Computed values

r2SCAN run on Mo6AlGe in Pm-3 finished: CIE 1976 lightness = 81, CIE 1976 a* coordinate = -1, color parameter b* = 1, chroma in the CIE L*a*b* colour space = 2
r2SCAN run on (20-1) InZnAg3 surface in P2_1/m, #11 finished: E_vac − EF = 4.29 eV